DFT results

Cs2B2S3O13 (P21/c) / r²SCAN+rVV10 / total magnetic moment per atom 0.00 μB per atom
orthorhombic Tl2Sb (Pnma, orthorhombic) / r²SCAN / total magnetic moment per atom 0.00 μB per atom
KTeO2F (Cm) / r²SCAN / total magnetic moment per atom 0.00 μB per atom
orthorhombic Mg3Cu2Sn3 (Imm2, orthorhombic) / r²SCAN / total magnetic moment per atom 0.00 μB per atom
rhombohedral Li3DyS3 (R-3, rhombohedral) / r²SCAN (remark: 4f moments left out) / total magnetic moment per atom 0.00 μB per atom
tetragonal Y2MgSi2 (P4/mbm, tetragonal) / r²SCAN / total magnetic moment per atom 0.00 μB per atom
tetragonal RhAl2 (I4/mmm, tetragonal) / r²SCAN / total magnetic moment per atom 0.00 μB per atom
CoCuIn2 (P-6m2), at 3 GPa / revPBE / total magnetic moment per atom 0.22 μB per atom
tetragonal BPS4 (I-4, tetragonal) / r²SCAN / total magnetic moment per atom 0.00 μB per atom
Cs2NaLiSe4 (I-42m) / r²SCAN / total magnetic moment per atom 0.00 μB per atom
hexagonal YScSe2 (P6_3/mmc, hexagonal) / r²SCAN (remark: the magnetic order is undecided) / total magnetic moment per atom 0.21 μB per atom
tetragonal BaNiGe3 (I4mm, tetragonal) / r²SCAN / total magnetic moment per atom 0.00 μB per atom